Calculated properties

[r2SCAN] La-Pt-Ag-In compound La₃Pt₂AgIn₃ (space group #189): shear modulus of elasticity = 32.9 GPa, modulus of elasticity = 87.2 GPa, Poisson's coefficient ν = 0.33, volumetric mass density = 9.46 g/cc, bulk modulus (K) = 82.8 GPa, A_U = 0.84
[PBEsol+DMFT at 600 K, paramagnetic] V3AsN (space group Cmcm): m*/m_DFT from DMFT = 1.36, coefficient of the T-linear electronic heat capacity per formula unit in DMFT = 15.1 mJ/(mol K²), DMFT local moment μ_loc (instantaneous) = 1.857 μ_B, long-time μ_loc (DMFT) = 0.30 μ_B, DMFT gap in the paramagnetic phase = 0.0 eV [measured: band gap = 0 eV (filled Re3B type, a metal, no gap)]
[r2SCAN] cerium copper germanide Ce₂CuGe₆ (space group #38): magnetization M = 0.10 μB/atom
[r2SCAN+rVV10 shifted to the HSE06 gap] gold chromium telluride AuCrTe₂ (space group #166): ordinary-ray index of refraction at a wavelength of 589 nm = 3.49, n (E ∥ c, λ = 589 nm) = 4.42
[r2SCAN+U] cesium osmium tungsten oxide CsOs₃W₂O₁₄ (space group #166): volumetric mass density = 5.97 g/cc, energy above the convex hull of competing phases = 117 meV atom⁻¹, Fermi-level density of states = 0.19 per eV per atom
[r2SCAN] lithium cadmium gallium selenide LiCd₂GaSe₄ (space group #82): c33 = 58.88 GPa, c44 = 23.35 GPa, ν_H = 0.328, longitudinal acoustic velocity (polycrystalline average) = 3.733 km s⁻¹, polycrystalline transverse sound velocity = 1.888 km s⁻¹, elastic Debye temperature θ_D = 213.2 K
[r2SCAN+rVV10] C₆H₆N₁₀O₁₀ (space group #14): average QTAIM atomic volume of C = 7.5 Å³, average QTAIM atomic volume of H = 1.9 Å³, average QTAIM atomic volume of O = 16.7 Å³, average QTAIM atomic volume of N = 10.5 Å³
[HSE06] radium cerium arsenide RaCeAs₂ (space group #166): theoretical smallest direct gap = 1.18 eV, theoretical energy gap including spin-orbit interaction = 0.91 eV, theoretical SOC-corrected minimum direct gap = 1.08 eV